First-principles data

PET-OMat-S (machine-learned potential) gives V₄SiS₈ (F4̄3m) a unit cell volume of 886.7 Å³ and a number of formula units Z of 4.

r²SCAN predicts that CsTl₂NbSe₄ (I4̄2m) has a unit cell volume of 554.6 Å³, a number of formula units Z of 2 and a volume per atom of 34.66 Å³.

PET-MAD-S 1.6 (machine-learned potential) gives Na₂MgZrSeS₃ (Pm) a unit cell volume (Z = 1) of 166.9 Å³.

rev-vdW-DF2 gives SnBiS (C2/m) a unit cell volume (12 atoms) of 361.5 Å³ and a volume per atom of 30.13 Å³.

PET-OMat-S (machine-learned potential) predicts that Cu₄LiI₅ (R3̄m) has a unit cell volume (hexagonal axes, 30 atoms) of 717.8 Å³.

r²SCAN gives InGaSSe (Pmn2₁) (remark: doubtful: it relaxed to a cell whose proportions differ from the given one's by over 8%) a unit cell volume (8 atoms) of 199.7 Å³ and a volume per atom of 24.96 Å³.

PBE0 predicts that palladium(II) selenide (P4₂/mbc) has a unit cell volume of 956.2 Å³ and a number of formula units Z of 24.

r²SCAN predicts that CdGeO3 ilmenite (R-3) has a unit cell volume (hexagonal axes) of 339.6 Å³ and a number of formula units Z of 6.